Simulation summary

- CuMg2(AsO4)2 in P-1: r2SCAN magnetic moment per formula unit 0.00 μB
- melonite (nickel ditelluride): r2SCAN net magnetic moment 0.00 μB/formula unit
- AlVO₃ in R3̄: r²SCAN+U (remark: the magnetic order is undecided) total magnetic moment per formula unit 0.00 μB
- MnZn₄S₅ in P3m1: PBE0 (remark: other calculations of this phase find no net moment) net magnetisation 5.0 μB per formula unit